Crystal	Symmetry	Method	Conventional cell volume [Å³]	Number of formula units Z
aluminum phosphate	#4	SevenNet-l3i5 (machine-learned potential)	196.3	2
cesium rubidium iridium sulfide (CsRb₂Ir₃S₆)	#8	HSE06 hybrid DFT	516.3	2